DFT results

r2SCAN meta-GGA gives ordered Ga0.5Al0.5P0.5Sb0.5 (P2221) a unit cell volume of 195.9 Å³, a number of atoms in the cell of 8 and a volume per atom of 24.49 Å³.